According to DFT (r2SCAN), RaCaBr₄ [C2/m, #12] has a cell volume V of 427.3 Å³ and a number of formula units Z of 2.
At the optPBE-vdW level, CoAg₂Sn₄ [C2/m, #12] shows a cell volume V (14 atoms) of 310.0 Å³.
At the DFT (PBE) level, Cu₂Al₃ [P-3m1, #164] shows a cell volume V of 75.00 Å³, a number of atoms in the cell of 5 and a volume per atom of 15.00 Å³.
According to DFT (PBEsol), AlAs [Pa-3] has a cell volume V (Z = 8) of 335.2 Å³.
According to DFT (r2SCAN), V2O(AsO4) [C2/m] has a cell volume V of 383.7 Å³, a number of formula units Z of 4 and a volume per atom of 11.99 Å³.
According to OFR2, LuZrTi₂P₂ [I4mm, #107] has a cell volume V of 202.2 Å³ and a number of atoms in the cell of 12.
According to DFT (PBEsol), Mg₃Pd₆Sn [P4/mmm, #123] has a cell volume V (20 atoms) of 310.6 Å³.
At the N12 level, HfSn₂O₆ [P-31m, #162] shows a cell volume V of 106.9 Å³, a number of atoms in the cell of 9 and a volume per atom of 11.88 Å³.
At the rVV10 level, CoNiTe₄ [P2/m, #10] shows a cell volume V (Z = 1) of 144.0 Å³.
At the DFT (r2SCAN) level, lanthanum sulfate (La₂(SO₄)₃) [C2/c, #15] shows a cell volume V of 1006 Å³ and a number of formula units Z of 4.
At the PET-MAD-S 1.6+D3(BJ) (machine-learned potential) level, magnesium sulfide (MgS) [P6₃mc, #186] shows a cell volume V (8 atoms) of 178.8 Å³ and a volume per atom of 22.35 Å³.
According to r2SCAN+rVV10, Ba2AgAuAs2 [P-6m2] has a cell volume V of 162.9 Å³, a number of formula units Z of 1 and a volume per atom of 27.15 Å³.
According to r2SCAN+D3(BJ), hexagonal germania has a cell volume V of 119.8 Å³, a number of atoms in the cell of 9 and a volume per atom of 13.32 Å³.
At the DFT (PBEsol) level, Zr3TiNi4Sn4 [P-43m] shows a cell volume V of 218.7 Å³, a number of atoms in the cell of 12 and a volume per atom of 18.23 Å³.
According to DFT (PBE), WTaAl₄ [Imma, #74] has a cell volume V of 377.7 Å³, a number of formula units Z of 4 and a volume per atom of 15.74 Å³.
At the CHGNet 0.3.0+D3(BJ) (machine-learned potential) level, titanium dioxide (TiO₂) [Fd-3m, #227] shows a cell volume V (24 atoms) of 589.7 Å³ and a volume per atom of 24.57 Å³.
According to PET-OMat-S (machine-learned potential), ordered Cd₂Mg₀.₅Hg₀.₅BeTe₄ [Imm2, #44] has a cell volume V of 1036 Å³ and a number of atoms in the cell of 32.
According to rev-vdW-DF2, Ge₂InSbSe₅ [R3m, #160] has a cell volume V (hexagonal axes, 27 atoms) of 681.8 Å³.
According to HSEsol, ordered Rh₃Mg₂In₀.₅Ga₀.₅ [I4/mmm, #139] has a cell volume V of 345.1 Å³ and a number of atoms in the cell of 24.
At the BLYP level, orthorhombic LuFeO3 [Pnma] shows a cell volume V (20 atoms) of 230.4 Å³.
According to SOGGA11-X, Ga₄Ge₂SeS [I-4, #82] has a cell volume V of 373.4 Å³, a number of formula units Z of 2 and a volume per atom of 23.34 Å³.
According to SevenNet-l3i5 (machine-learned potential), Ti2Nb3CrN6 [P3m1] has a cell volume V of 121.6 Å³ and a number of formula units Z of 1.
At the PET-OMAD-S (machine-learned potential) level, SnSi₃CGe₃ [Pmm2, #25] shows a cell volume V (8 atoms) of 156.7 Å³.
At the DFT (r2SCAN) level, Ti3Ni4P4 [Pm] shows a cell volume V (11 atoms) of 143.9 Å³ and a volume per atom of 13.08 Å³.